DFT results

[r²SCAN+U] Mn3CuO8 (space group R-3m): largest spin magnetic moment in an atom-centered sphere = 2.62 μ_B
[r²SCAN+U] V3Ba2O9 (space group P21): largest spin magnetic moment in an atom-centered sphere = 0.72 μ_B, mean spin-splitting energy over the uppermost 1 eV of the occupied bands = 0.003 eV, mean spin-splitting energy over the first 1 eV of the unoccupied bands = 0.003 eV, energy change from the most favourable altermagnetic order to the most favourable competing order = 0.0 meV per magnetic atom
[r²SCAN] Al2Cu4Ti3 (space group P-3m1): largest spin magnetic moment in an atom-centered sphere = 0.72 μ_B
[r²SCAN] In6HfSc5 (space group Immm): largest spin magnetic moment in an atom-centered sphere = 0.55 μ_B